Crystal & Space group & Theory & Remark & Result \\
\hline
MnSi4 & Im-3m, No. 229 & r²SCAN & doubtful & unit cell volume 147.9 Å³; number of atoms in the cell 10 \\
Sr3Na3P2Sb & P-62m, No. 189 & MACE-MPA-0+D3(BJ) (machine-learned potential) & - & unit cell volume 237.6 Å³; number of atoms in the cell 9 \\
Bi4Y2La3Sb & Imm2, No. 44 & GGA-PBEsol & - & unit cell volume (20 atoms) 658.6 Å³; volume per atom 32.93 Å³ \\
ZnCaBa & C2/m, No. 12 & PET-MAD-S 1.6 (machine-learned potential) & - & unit cell volume (Z = 4) 460.2 Å³ \\
In4PAs2Sb & Amm2, No. 38 & GFN1-xTB (tight binding) & - & unit cell volume 460.2 Å³; number of formula units Z 2 \\
RuIr & R-3m & MACE-MPA-0 (machine-learned potential) & - & unit cell volume (hexagonal axes, 6 atoms) 85.28 Å³ \\
Co2HfSi2 & I4/mmm & vdW-DF3-opt2 & - & unit cell volume 130.9 Å³; number of formula units Z 2; volume per atom 13.09 Å³ \\
Ir2Si & Fm-3m, No. 225 & TM & - & unit cell volume 175.3 Å³; number of atoms in the cell 12; volume per atom 14.61 Å³ \\
LiBeP & F-43m & r²SCAN+rVV10 & - & unit cell volume 154.4 Å³; number of formula units Z 4 \\
GaRb2H3 & P-3m1, No. 164 & HSEsol & - & unit cell volume 266.9 Å³; number of formula units Z 2; volume per atom 22.24 Å³ \\
Hf & Im-3m, No. 229 & HSE & - & unit cell volume (2 atoms) 45.46 Å³ \\
K4Ta3NbS12 & R3m & GGA-PBEsol & - & unit cell volume (hexagonal axes, 60 atoms) 1362 Å³; volume per atom 22.70 Å³ \\
MgIn2AlSn2 & Ibam & PET-MAD-S 1.6 (machine-learned potential) & - & unit cell volume (24 atoms) 601.1 Å³; volume per atom 25.05 Å³ \\
ReN2 & P21/c & GGA-PBEsol & - & unit cell volume 106.2 Å³; number of formula units Z 4; volume per atom 8.850 Å³ \\
NbTaAl2O8 & Cm, No. 8 & GGA-PBE & - & unit cell volume 289.5 Å³; number of atoms in the cell 24 \\
CdZnTeS & R3m & r²SCAN+rVV10 & - & unit cell volume (hexagonal axes) 318.1 Å³; number of atoms in the cell 12 \\
SnCaF6 & Fm-3m, No. 225 & r²SCAN+U & - & unit cell volume 598.4 Å³; number of formula units Z 4 \\
In3La & Pm-3m, No. 221 & GGA-PBE & - & unit cell volume 109.1 Å³; number of formula units Z 1 \\
AuCaSb & P6_3/mmc, No. 194 & r²SCAN+rVV10 & - & unit cell volume 150.7 Å³; number of atoms in the cell 6 \\
Cd2Au5K3 & Cmmm, No. 65 & r²SCAN & - & unit cell volume (20 atoms) 561.0 Å³ \\
Mo3Nb2Hf & Amm2, No. 38 & PET-MAD-S 1.6 (machine-learned potential) & - & unit cell volume 207.4 Å³; number of atoms in the cell 12 \\
CuLiS & F-43m, No. 216 & HSEsol & - & unit cell volume 167.0 Å³; number of formula units Z 4; volume per atom 13.92 Å³ \\
Pt2SnS2Se4 & C2/m, No. 12 & r²SCAN+D3(BJ) & - & unit cell volume (Z = 2) 396.9 Å³ \\
CdZnSeTe & P3m1 & Stillinger-Weber (force field) & - & unit cell volume 223.6 Å³; number of formula units Z 2 \\